First-principles data

According to optB88-vdW, Eu<sub>3</sub>In<sub>2</sub>P<sub>4</sub> (No. 58) has a total spin moment per formula unit of 20.9 μB.

According to DFT-r2SCAN, ZrNb<sub>2</sub>C<sub>3</sub> (No. 129) has a total spin moment per formula unit of 0.00 μB.